Calculations on TaVN₂ (P6̄m2) with DFT-PBEsol yield an entropy (298.15 K) of 56.76 J/(mol K). Calculations on trigonal Mg₃As₂ with DFT-PBEsol yield an entropy (298.15 K) of 158.05 J/(mol K). With DFT-PBEsol, we obtain for hexagonal VB₂ (under an applied pressure of 10 GPa) an entropy (298.15 K) of 28.644 J/(mol K). Measurements on VB2 (P6/mmm) at ambient pressure find a standard entropy of 30.12 J/(mol K) (298.15 K). Calculations on ordered Ga₀.₅Al₀.₅N (R3m) with DFT-PBEsol yield an entropy (298.15 K) of 26.20 J/(mol K). With DFT-PBE, we obtain for Be (P6₃/mmc) an entropy (298.15 K) of 8.869 J/(mol K). As measured, it has a standard entropy of 9.5 J/(mol K) (hcp, 298 K). With PET-OMAD-S (machine-learned potential), we obtain for 3R-CaGe2 (R-3m) an entropy (298.15 K) of 102.33 J/(mol K). Calculations on wurtzite ZnS (P6₃mc) (under an applied pressure of 7.5 GPa) with PET-OMAD-S (machine-learned potential) yield an entropy (298.15 K) of 56.24 J/(mol K). When ZnS (cubic, F-43m) at ambient pressure is measured, the standard entropy is 57.7 J/(mol K) (298 K). With PET-OMAD-S (machine-learned potential), we obtain for Ga₃P₂Sb (P3m1) an entropy (298.15 K) of 187.56 J/(mol K).